Calculated properties

According to r²SCAN, calcite CaCO₃ (No. 167) has a volume of the unit cell (hexagonal axes) of 367.8 Å³ and a number of atoms in the cell of 30.